Calculated properties

LaCaAsS [R3m, rhombohedral] was studied in r2SCAN+rVV10, where its cell volume V (hexagonal axes, Z = 3) equals 318.8 Å³.